Q: What does r2SCAN+rVV10 give for CsC6(N3) (space group Cmcm, No. 63)?
A: The magnetic moment is 0.00 μB/formula unit.

Task: estimate the PBEsol+SOC result for CoPd2 (space group Immm, No. 71).
Answer: magnetic moment 2.64 μB/formula unit

Task: estimate the DFT-r2SCAN result for Na2ZnGeTe4 (space group I-4, No. 82).
Answer: magnetic moment 0.00 μB/formula unit

Q: What does DFT-r2SCAN give for KTa2W2N5 (space group P-6m2)?
A: The magnetic moment is 0.00 μB/formula unit.

Q: What does DFT (LDA) give for Fe2Co2Ni3 (space group I4mm, No. 107) (remark: another spin order may be lower)?
A: The magnetic moment is 9.98 μB/formula unit.

Task: estimate the r2SCANh result for Ac3O4(N3) (space group R-3m, No. 166).
Answer: magnetic moment 0.00 μB/formula unit

Task: estimate the r2SCAN+rVV10 result for LaHfNbO5 (space group Pbca).
Answer: magnetic moment 0.00 μB/formula unit

Task: estimate the DFT-HSE06 result for BaAs2O6 (space group C2/c).
Answer: magnetic moment 0.00 μB/formula unit

Q: What does DFT-r2SCAN give for CsVF3 (space group P6_3/mmc, No. 194)?
A: The magnetic moment is 0.00 μB/formula unit.

Task: estimate the r2SCAN+D4 result for α-GeSe (space group Pnma, No. 62).
Answer: magnetic moment 0.00 μB/formula unit

Q: What does DFT-r2SCAN give for Sr3VSb3 (space group P-1, No. 2) (remark: the magnetic order is undecided)?
A: The magnetic moment is 0.00 μB/formula unit.

Q: What does DFT-r2SCAN give for orthorhombic BaCl2 (space group Pnma)?
A: The magnetic moment is 0.00 μB/formula unit.

Task: estimate the DFT-r2SCAN result for ScMnRu2 (space group P4/mmm, No. 123).
Answer: magnetic moment 3.0 μB/formula unit

Task: estimate the DFT-PBE result for Li2ZnGe (space group P6_3/mmc, No. 194).
Answer: magnetic moment 0.00 μB/formula unit

Q: What does DFT-r2SCAN give for Ba3PbNd8Pd4O20 (space group Pc) (remark: 4f moments left out)?
A: The magnetic moment is 0.00 μB/formula unit.

Q: What does DFT-r2SCAN give for Na2TlHgF8 (space group P-1, No. 2)?
A: The magnetic moment is 0.00 μB/formula unit.